Simulation summary

Crystal  Symmetry  Method  Result
Ba3O (barium oxide)  Cmme, orthorhombic  r2SCAN+rVV10  unit cell volume (Z = 4) 862.1 Å³
Cd2YPO6  R-3, rhombohedral  MACE-MPA-0 (machine-learned potential)  unit cell volume (hexagonal axes) 349.9 Å³; number of formula units Z 3
Sb2Ga2N3As  Cm, monoclinic  PBE  unit-cell volume 321.7 Å³; number of atoms in the cell 16
Mn2FeGe (manganese iron germanide)  Ama2, orthorhombic  PBEsol  unit cell volume 182.7 Å³; number of formula units Z 4
Hf3MoAs6 (hafnium molybdenum arsenide)  P21/m, monoclinic  r2SCAN+rVV10  cell volume (Z = 2) 364.4 Å³
PbNbS3  Pm-3m  r2SCAN+SOC  unit-cell volume (Z = 1) 112.8 Å³; volume per atom 22.57 Å³
NbMoN2  P-6m2  SevenNet-0 (machine-learned potential)  unit cell volume 43.06 Å³; number of atoms in the cell 4
Cr2OSI2  Pmm2, orthorhombic  rev-vdW-DF2  unit-cell volume 137.7 Å³; number of formula units Z 1
Mg2CrTaN4  P2/m  r2SCAN  volume of the conventional unit cell 79.76 Å³; number of atoms in the cell 8
chalcopyrite AgGaSe2  I-42d  r2SCAN  volume of the unit cell 397.9 Å³; number of formula units Z 4; volume per atom 24.87 Å³
CsNbTeO6  P312, trigonal  r2SCAN  volume of the conventional unit cell 165.0 Å³; number of formula units Z 1
chalcopyrite CuBSe2  I-42d  PBEsol  cell volume V (16 atoms) 265.7 Å³
Li2BaSbP  I4mm, tetragonal  r2SCAN  unit-cell volume 235.4 Å³; number of atoms in the cell 10
NiO  R-3m  PET-OMat-S (machine-learned potential)  unit-cell volume (hexagonal axes) 56.58 Å³; number of formula units Z 3
KIF6  R-3m  PET-MAD-S 1.6 (machine-learned potential)  cell volume (hexagonal axes) 420.7 Å³; number of atoms in the cell 24; volume per atom 17.53 Å³
Zr2NiAsP  P63/mmc, hexagonal  r2SCAN  conventional cell volume 167.3 Å³; number of formula units Z 2
CdFe4V2O12 (cadmium iron vanadium oxide)  P63/mmc, hexagonal  r2SCAN+U  cell volume V (38 atoms) 465.1 Å³
Bi2SiSe5  P21/c  r2SCAN+rVV10  volume of the unit cell (64 atoms) 1887 Å³; volume per atom 29.48 Å³
barium cobalt orthosilicate  P63, hexagonal  r2SCAN  unit cell volume (42 atoms) 622.9 Å³
ZrRh3B (zirconium rhodium boride)  Pm-3m, cubic  r2SCAN  unit cell volume (5 atoms) 69.50 Å³
Rb2TlAg2Br7  I4/mmm  r2SCAN+rVV10  cell volume 763.0 Å³; number of atoms in the cell 24; volume per atom 31.79 Å³
Au4SnGe3As4  P1, triclinic  r2SCAN+D3(BJ)-ATM  cell volume 266.8 Å³; number of formula units Z 1
intermetallic TaRhNi2  P4/mmm, tetragonal  PBEsol  volume of the unit cell 50.92 Å³; number of atoms in the cell 4
Cs3Bi2I6Cl3  P-3m1  SCAN  unit cell volume (Z = 1) 600.3 Å³